{"compound": "trigonal Ba8Ta7O24", "space_group": "P3m1", "method": "DFT (r2SCAN)", "shear modulus G [GPa]": 62, "Young's modulus (Y) [GPa]": 160}
{"compound": "tetragonal CaLa5Mg4", "space_group": "P4/mmm", "method": "DFT (r2SCAN)", "shear modulus G [GPa]": 18.8, "Young's modulus (Y) [GPa]": 46.7, "Poisson ratio": 0.24, "calculated density [g/cm³]": 4.13, "inverse volume compressibility [GPa]": 29.7, "A^U": 2.2}
{"compound": "NaBaB9O15", "space_group": "R3c", "method": "DFT (r2SCAN)", "shear modulus G [GPa]": 22.7, "Young's modulus (Y) [GPa]": 59.0, "Poisson ratio": 0.30, "calculated density [g/cm³]": 2.66, "inverse volume compressibility [GPa]": 48.2, "A^U": 2.5}
{"compound": "rhombohedral YInSe3", "space_group": "R3m", "method": "r²SCAN+rVV10", "shear modulus G [GPa]": 18.5, "Young's modulus (Y) [GPa]": 47.4, "Poisson ratio": 0.28, "calculated density [g/cm³]": 5.12, "inverse volume compressibility [GPa]": 34.2, "A^U": 1.2}